Simulation summary

Formula, Symmetry, Theory, Volume of the unit cell [Å³], Number of formula units Z
hexagonal Ru3Sc3PS2, P-62m, PBE, 134.0, 1